DFT (LDA) gives a thin (10-10)-oriented layer of Na3Ba3As2Bi (thickness: approx. 7 Å, indexing: ordered cell, substitution: Sr for outermost Ba) a valence band maximum below the vacuum level of 2.9 eV. r2SCAN+rVV10 gives Cd2HgMgS4(101) surface (space group I-42m) (half a layer of Hg termination above S, from the bulk band edges) a valence band maximum below the vacuum level of 6.7 eV. DFT (r2SCAN) gives β-AgK2F4(010) surface (F termination above K, from the bulk band edges) a valence band maximum below the vacuum level of 5.4 eV. hybrid DFT (HSE06) predicts that AlBa3As3(100) surface (space group Cmce) (2 Ba termination above 2 As, from the bulk band edges) has a valence band maximum below the vacuum level of 3.2 eV. DFT (LDA) gives AgSbTe2(110) surface (space group Fd-3m) (12.0 Å thick layer) a valence band maximum below the vacuum level of 4.5 eV. hybrid DFT (HSE06) gives AlTaN2(11-20) surface (space group P3m1) (9.3 Å thick layer) a valence band maximum below the vacuum level of 3.4 eV. r2SCAN+rVV10 predicts that Co2CaO4(111) surface (space group P2/m) (non-spin-polarized) has a valence band maximum below the vacuum level of 3.8 eV. DFT (r2SCAN) gives K2RbSeF(100) surface (space group Pna21) a valence band maximum below the vacuum level of 2.4 eV.